Simulation summary

Compound & Symmetry & System & Method & Result & observed \\
\hline
Ba$_{3}$GeS$_{5}$ & Pnma & - & B3LYP & calculated band gap 3.5 eV & band gap = 3.0 eV (orthorhombic, single crystal) \\
Bi$_{3}$SbO$_{7}$ & P$\bar{1}$ & $\mathrm{V_{Bi}}$ defect, Wyckoff 2i, x = 0.26, y = 0.54, z = 0.37, growth conditions giving the defect its lowest formation energy & r2SCAN with HSE06 band edges & formation energy with Fermi level at valence band top (charge -3) 6.57 eV & - \\